Simulation summary

| Compound | Space group | Theory | Formation energy [eV/atom] |
|---|---|---|---|
| monoclinic Li5Ca4MgSiPN8 | Pm | PBE0 | -0.9 |
| orthorhombic Ca-La-Co compound CaLa2Co2 | Cmmm | r2SCAN meta-GGA | 0.0 |
| monoclinic Pt-Au compound Pt3Au5 | P2/m | r2SCAN meta-GGA | 0.0 |
| Co2Ti3Al3 | P4/mmm | r2SCAN meta-GGA | -0.4 |